Calculated properties

* wurtzite-kesterite Cu2ZnSiS4, Zn-on-Cu antisite defect (Zn_Cu), 2a (0.25, 0.33, 0.75): HSE transition level (+1/-1) above E_v 2.60 eV, transition level (+1/-1) below E_c 0.45 eV
* wurtzite BeO (space group No. 186), O vacancy (V_O): DD-RSH-CAM (remark: further charges may be stable) double donor level (+2/+1) above E_v 5.55 eV, double donor level (+2/+1) below E_c 6.16 eV, donor level (+1/0) above E_v 5.72 eV, donor level (+1/0) below E_c 5.99 eV, transition level (0/-2) above E_v 9.96 eV, transition level (0/-2) below E_c 1.75 eV